Calculated properties

- K5V3F14 in Cccm: HSE calculated band gap 3.40 eV
- Cu2SiSe3(010) in Cmc2_1, Cu2SiSe3-terminated, with Cu2SiSe3 beneath: r²SCAN tensile surface stress averaged over directions 0.2 N/m